At the LDA (VWN) level, NbMnRuGa in F-43m (remark: other calculations of this phase find no net moment) shows a magnetic moment of 0.84 μB per formula unit. At the r2SCAN level, orthorhombic TlCuTiTe3 in No. 63 (remark: the magnetic order is undecided) shows a magnetic moment of 0.00 μB per formula unit.